We ran r2SCAN+rVV10 on PdAg₂P₂O₇ (space group C2/c) and found that its unit cell volume is 632.6 Å³ and its number of formula units Z is 4.